Task: estimate the AM05 result for Bi₂FeAlO₆ in R3, rhombohedral (remark: other calculations of this phase find no net moment).
Answer: total spin moment 5.0 μB per formula unit

Task: estimate the r2SCAN+rVV10 result for ZrTiWS₇ in P1, triclinic.
Answer: total spin moment 0.00 μB per formula unit

Q: What does DFT (r2SCAN) give for L10 FeNi?
A: The total spin moment is 3.52 μB per formula unit.

Task: estimate the DFT (r2SCAN) result for NaMgBi in Pnma, orthorhombic.
Answer: total spin moment 0.00 μB per formula unit

Task: estimate the DFT (r2SCAN) result for CuHfF₆ in I4/mmm, tetragonal.
Answer: total spin moment 1.00 μB per formula unit

Q: What does r2SCAN+rVV10 give for Sc2SbTe3 in C2/m (remark: the magnetic order is undecided)?
A: The total spin moment is 0.00 μB per formula unit.

Q: What does RPBE give for TmNi₂B₂C in I4/mmm, tetragonal (remark: 4f moments left out)?
A: The total spin moment is 0.00 μB per formula unit.

Task: estimate the r2SCANh result for ZnGaPS in R3m, rhombohedral.
Answer: total spin moment 0.00 μB per formula unit